DFT results

Ta2Co3Si (P63/mmc) was studied in r²SCAN, where its lightness (L*) equals 78, its CIELAB red-green coordinate a* equals 2, its CIELAB b* equals -3 and its chroma C* equals 4.